First-principles data

- Fe3B2 (P4/mbm, #127), at 1.5 GPa: DFT (PBEsol) mean atomic volume 8 Å^3/atom
- Y8GaAl2 (C2/m, #12): DFT (r2SCAN) plasma energy ħω_p 1.53 eV, RMS Fermi velocity 1.78 ×10⁵ m/s, bulk resistivity × electron mean free path 41.2 ×10⁻¹⁶ Ω m², lowest plasma frequency ω_p 1.45 eV, largest principal plasma frequency 1.66 eV, resistivity scaling figure of merit ρλ for the best axis 35.8 ×10⁻¹⁶ Ω m²
- Ti2SbTe2 (R-3m, #166), Vac_Te^{0}, 35-atom cell, from the pure elements: rVV10 formation enthalpy 2.4 eV
- SnNbS2(10-10) surface (P63/mmc, #194), Nb termination above Sn2S4: DFT (r2SCAN) out-of-plane displacement of outer niobium atoms (positive away from the slab centre) -0.02 Å
- La3Pd4Si2 (C2/m, #12): DFT (r2SCAN) density of states at the Fermi energy 0.66 per eV per atom
- cubic Ca2Si, +3% uniaxial strain along [001]: WC ΔE vs. the undeformed cell 6.528 meV/atom, uniaxial normal stress (compression negative) 2.341 GPa
- AlICl6 (P21, #4), Vac_Al: r2SCAN+rVV10 with HSE06 band edges no. of unpaired e⁻ (charge +1) 0.00, no. of unpaired e⁻ (charge 0) 1, no. of unpaired e⁻ (charge -1) 0.00, no. of unpaired e⁻ (charge -2) 1
- Ba2ZnWO6 (Fm-3m, #225), temperature: 300: Boltzmann equation in PET-MAD, on a structure that the potential relaxed and DFT didn't average lattice thermal conductivity at 300 K from the Boltzmann transport equation with a machine-learned potential 4.83 W/(m·K), phonon thermal conductivity in the direction of highest conductivity at 300 K from Boltzmann transport calculations with an ML potential 4.83 W/(m·K), Boltzmann-transport lattice thermal conductivity κ_l along the poorest-conducting direction at 300 K from a machine-learned force field 4.83 W/(m·K), highest-to-lowest directional ratio of lattice thermal conductivity κ_l at 300 K obtained by solving the BTE with a machine learning potential (MLP) 1.00, κ_L,avg (300 K, isotopically pure, BTE, MLIP) 4.87 W/(m·K), MLIP-BTE average phonon linewidth normalized by frequency at 300 K 2.06 %
- RbEr2Cu3S5 (Cmcm, #63): DFT (r2SCAN) 44 component of the elastic stiffness tensor in Voigt notation 29.4 GPa, 55 component of the elastic stiffness tensor in Voigt notation 32.4 GPa, 66 component of the elastic stiffness tensor in Voigt notation 38.1 GPa
- hexagonal GdInO3: hybrid DFT (HSE06) calculated direct gap E_g^dir 3.67 eV
- 6H-perovskite Ba3TmRu2O9: DFT (r2SCAN) r.m.s. amplitude of thermal vibration of Ba along the c-axis at T = 298 K 0.096 Å, rms displacement of Ba perpendicular to c at 298 K 0.085 Å, r.m.s. amplitude of thermal vibration of Tm along the c-axis at T = 298 K 0.057 Å, rms displacement of Tm perpendicular to c at 298 K 0.060 Å, r.m.s. amplitude of thermal vibration of Ru along the c-axis at T = 298 K 0.055 Å, rms displacement of Ru perpendicular to c at 298 K 0.057 Å
- La6As2PTe3 (C2/m): r2SCAN+rVV10 CIELAB lightness L* 59, CIE a* -7, CIELAB b* (+ yellow, − blue) -3, CIELAB chroma C* 7